First-principles data

Task: estimate the r²SCAN result for SnHfSi2O8 (space group C2/m).
Answer: formation energy -2.67 eV/atom

Q: What does HSE06 give for Sr4MgCdP2As2 (space group Pm)?
A: The formation energy is -1.05 eV/atom.

Task: estimate the r2SCANh result for LiNbWO6 (space group R3).
Answer: formation energy -2.50 eV/atom

Task: estimate the r2SCAN+U result for Cs2Cu3SnF12 (space group R-3m).
Answer: formation energy -2.45 eV/atom

Q: What does PBEsol give for LuHfNO2 (space group I2_12_12_1)?
A: The formation energy is -2.89 eV/atom.

Q: What does r²SCAN give for Na3LuCl6 (space group R3)?
A: The formation energy is -2.30 eV/atom.

Task: estimate the SCAN result for Rb4Li4Te3Se (space group I4mm) (remark: doubtful: it includes the strain energy of another functional's geometry).
Answer: formation energy -1.26 eV/atom

Q: What does r²SCAN give for TiNbSb (space group I4/mmm)?
A: The formation energy is -0.47 eV/atom.

Task: estimate the r²SCAN result for KN2 (space group C2/m).
Answer: formation energy -0.21 eV/atom

Task: estimate the HSE06 result for Zr2TlN MAX phase.
Answer: formation energy -1.10 eV/atom

Q: What does BLYP give for MgCuO2 (space group P4/mmm)?
A: The formation energy is -1.52 eV/atom.

Q: What does r²SCAN give for Ca2Zn3InGa4 (space group P-4m2)?
A: The formation energy is -0.39 eV/atom.

Q: What does PET-OMAD-S (machine-learned potential) give for MgSc2N (space group P63/mmc)?
A: The formation energy is -1.09 eV/atom.

Task: estimate the r2SCAN+U result for Ba3GaPu2O9 (space group P3).
Answer: formation energy -3.07 eV/atom

Task: estimate the PBEsol result for CrMoNi8 (space group P4/m).
Answer: formation energy -0.06 eV/atom

Q: What does r²SCAN give for SrPdIn2Si (space group I4mm)?
A: The formation energy is -0.58 eV/atom.